DFT results

When SiGe in No. 164 is calculated with Tersoff (force field), the unit cell volume is 170.2 Å³, the number of formula units Z is 4 and the volume per atom is 21.28 Å³.
When yttrium orthoaluminate (YAlO3) in No. 167 is calculated with PBE, the unit cell volume (hexagonal axes) is 309.5 Å³ and the number of atoms in the cell is 30.
When intermetallic Y3MoRu4 in No. 123 is calculated with LDA, the unit cell volume is 138.1 Å³ and the number of formula units Z is 1.
When Nb3Fe8Rh in P3m1 is calculated with r2SCAN, the unit cell volume is 160.2 Å³, the number of atoms in the cell is 12 and the volume per atom is 13.35 Å³.
When Zr2GeSi3 in No. 5 is calculated with SevenNet-0 (machine-learned potential), the unit cell volume is 204.0 Å³, the number of formula units Z is 2 and the volume per atom is 17.00 Å³.
We ran PBEsol on intermetallic TiTa2Al in No. 123 and found that its unit cell volume (4 atoms) is 66.51 Å³ and its volume per atom is 16.63 Å³.
When WReSSe3 in No. 31 is calculated with rVV10, the unit cell volume is 246.5 Å³ and the number of formula units Z is 2.
We ran EAM (force field) on Zr6Co4AgAu in I4/mmm and found that its unit cell volume (24 atoms) is 424.8 Å³.